Calculated properties

HSE06+SOC gives the In$_{0.1875}$Al$_{0.8125}$As/Ge heterojunction, coherently strained to (110)-oriented Ge a hole barrier from the first layer into the second of -0.977 eV, a theoretical first layer's gap of 1.777 eV and a theoretical second layer's gap of 0.716 eV.
r2SCAN meta-GGA gives InHgBa$_{4}$ (space group P4/mmm, No. 123) a site moments (Hg) of -0.05 μB and a site moments (In) of 0.09 μB.
r2SCAN meta-GGA gives FeNa$_{2}$GeS$_{4}$ (space group I-4, No. 82) a theoretical least direct gap of 0.86 eV.
r2SCAN meta-GGA predicts that ZnMn$_{2}$Sr$_{2}$As$_{2}$O$_{2}$(105) (space group I4/mmm, No. 139) has a surface ionization energy of 3.52 eV.
r2SCAN meta-GGA gives Zn$_{3}$Mg$_{2}$Sc (space group P4/mmm, No. 123) a field gradient Vzz (Sc) of 0.49 ×10²¹ V/m², a field gradient's asymmetry (Sc) of 0.00, a quadrupole coupling size (Sc) of 2.61 MHz, a highest NQR line (Sc) of 0.559 MHz, a field gradient Vzz (Mg) of -0.11 ×10²¹ V/m² and a field gradient's asymmetry (Mg) of 0.00.
HSE06+SOC gives ThAs$_{2}$ (thorium diarsenide) (space group Pnma, No. 62) a undoped Seebeck coefficient (a, 300 K) of 11 μV/K, a undoped Seebeck coefficient (a, 600 K) of 8 μV/K, a undoped Seebeck coefficient (a, 900 K) of -3 μV/K, a undoped Seebeck coefficient (b, 300 K) of 39 μV/K, a undoped Seebeck coefficient (b, 600 K) of 66 μV/K and a undoped Seebeck coefficient (b, 900 K) of 68 μV/K.
r²SCAN+rVV10 gives ScKCl$_{4}$ (space group Pbcn, No. 60) an electrons per atom (filled shells, K 3p) of 6.0, a band centre from the valence band top (filled shells, K 3p) of -10.90 eV, an electrons per atom (filled shells, Sc 3d) of 1.5, an electrons per atom (filled shells, Cl 3p) of 5.5 and a band centre from the valence band top (filled shells, Cl 3p) of -1.21 eV.
r2SCAN meta-GGA predicts that GaZn$_{2}$Cu$_{6}$ (space group C2/m, No. 12) has a states at the Fermi level of 0.26 per eV per atom.
GGA-PBEsol gives Al$_{2}$CoSr (space group P2$_{1}$/m, No. 11) an elastic Debye temperature of 375.8 K.
r2SCAN meta-GGA predicts that GeAs$_{2}$ (germanium diarsenide) (space group Pnnm, No. 58) has a density of 5.76 g/cm³, an energy above competing phases of 210 meV/atom, a cohesive energy of 3.06 eV/atom and a states at Fermi level of 0.32 per eV per atom.
r2SCAN meta-GGA predicts that FeMg$_{14}$Sb (space group P-6m2, No. 187) has a states at the Fermi level of 0.41 per eV per atom.
r2SCAN meta-GGA predicts that BaZn$_{3}$V$_{2}$O$_{10}$H$_{2}$ (space group R-3m, No. 166) has a mean Bader charge (Ba) of 1.69 e, a mean Bader charge (Zn) of 1.41 e, a mean Bader charge (V) of 2.25 e, a mean Bader charge (O) of -1.17 e and a mean Bader charge (H) of 0.66 e.